Within r2SCAN and r2SCAN+rVV10, indium monosulfide (InS) in P-6m2, no. 187 (remark: signs depend on the cell's orientation) is found to have a Pockels coefficient (r22) of 2.77 pm/V.